Simulation summary

Q: What does SCAN+rVV10 give for tetragonal Rh5Zn4Al [No. 123] (remark: doubtful: it includes the strain energy of another functional's geometry)?
A: The formation energy is -0.6 eV per atom.

Q: What does r2SCAN+rVV10 give for rhombohedral TaHTe2 [No. 160]?
A: The formation energy is -0.5 eV per atom.

Task: estimate the r2SCAN+rVV10 result for Yb4Bi3 [I-43d].
Answer: formation energy -1.1 eV per atom

Task: estimate the r²SCAN result for Y2Zr4Ga3N3 [C2/c].
Answer: formation energy -1.3 eV per atom

Task: estimate the r²SCAN result for orthorhombic Ti2SnO5 [No. 63].
Answer: formation energy -2.7 eV per atom

Q: What does r²SCAN give for orthorhombic Mg5GaSn6 [No. 65]?
A: The formation energy is 0.0 eV per atom.

Task: estimate the LDA result for rhombohedral CdZn4SSe4 [No. 160] (remark: doubtful: it includes the strain energy of another functional's geometry).
Answer: formation energy -0.6 eV per atom

Task: estimate the r²SCAN result for KAl2SnBi3 [R3m].
Answer: formation energy -0.1 eV per atom

Q: What does r²SCAN give for tetragonal NaBa4Y2B8O18IBr2 [No. 102]?
A: The formation energy is -2.9 eV per atom.

Task: estimate the r2SCAN+rVV10 result for orthorhombic BaCu2AlSe4 [No. 23].
Answer: formation energy -1.0 eV per atom

Task: estimate the r2SCAN+rVV10 result for monoclinic Ga3AsTe2Se [No. 8].
Answer: formation energy -0.5 eV per atom

Q: What does r²SCAN give for hexagonal La2Cu3Al [No. 194]?
A: The formation energy is -0.3 eV per atom.